DFT results

compound	symmetry	method	calculated minimum direct band gap [eV]	quasiparticle weight at the valence band maximum	Z(CBM)	calculated Eg^SOC [eV]	calculated Eg^dir (with SOC) [eV]	expt.
InZn₂AgS₄	I4̄2m, no. 121	GW (G0W0@r2SCAN)	2.30	0.77	0.80	2.29	2.29	Ag0.5In0.5ZnS2 (alloy): optical gap = 1.95 eV (solid solution of ZnS and AgInS2)